Computed values

PBE+U gives Na2CoCrF7 (space group C2/m) (remark: another spin order may be lower) a total magnetization of 3.00 μB per formula unit. HSE06+D3 gives CdI2-type VI2 (space group #164) (remark: other calculations of this phase find no net moment) a magnetic moment per formula unit of 3.0 μB. r2SCAN gives rhombohedral RhNiO3 (space group #148) a magnetic moment of 1.0 μB/formula unit. r2SCAN gives monoclinic VAlBe2O6 (space group #5) a magnetic moment of 0.00 μB per formula unit. r2SCAN predicts that Ba2AuIrO6 (space group I4/m) has a magnetic moment of 0.00 μB/formula unit. r2SCAN gives orthorhombic P3O7 (space group #62) a net moment of 0.00 μB/formula unit. r2SCAN gives trigonal Al2Cu4Ti3 (space group #164) (remark: the magnetic order is undecided) a magnetic moment of 0.00 μB/formula unit. HSE06 predicts that monoclinic MoZr2O6 (space group #12) (remark: other calculations of this phase find no net moment) has a total magnetization of 2.00 μB per formula unit. r2SCAN gives tetragonal Sr3Cu2CN4 (space group #115) a net moment m per formula unit of 0.00 μB. r2SCANh gives triclinic Zn12Mg4AcNaN12 (space group #1) a net magnetic moment of 0.00 μB/formula unit. LAK predicts that tetragonal RuBaO4 (space group #88) (remark: not the ground state) has a net moment per formula unit of 2.00 μB. r2SCAN predicts that orthorhombic Nb2Sr2O7 (space group #36) has a magnetic moment per formula unit of 0.00 μB.